When Mn₃K₂F₆ (space group C2/m, #12) is calculated with r²SCAN+U, the unit-cell volume is 474.1 Å³, the number of atoms in the cell is 22 and the volume per atom is 21.55 Å³.
We ran r²SCAN+D4 on ZnGe15Si16S48 (space group P1) and found that its unit-cell volume is 1871 Å³ and its number of atoms in the cell is 80.
When Cu₃K₄F₈ (space group I4/mmm, #139) is calculated with r²SCAN, the unit-cell volume (Z = 2) is 500.7 Å³.
When BeF2 (space group P6222) is calculated with PBE (remark: doubtful), the unit-cell volume (Z = 3) is 113.1 Å³.
When AgSrLiTe₂ (space group P3m1, #156) is calculated with r²SCAN+rVV10, the unit-cell volume (5 atoms) is 143.4 Å³.
We ran PET-OMat-S+D3(BJ) (machine-learned potential) on C₁₈H₁₂N₂O₂ (space group C2, #5) and found that its unit-cell volume is 681.6 Å³ and its number of atoms in the cell is 68.
When HfGeO4 (space group P-4m2) is calculated with BLYP, the unit-cell volume (6 atoms) is 69.06 Å³.
When CdI2-type hafnium(IV) sulfide is calculated with rVV10, the unit-cell volume (Z = 1) is 68.16 Å³.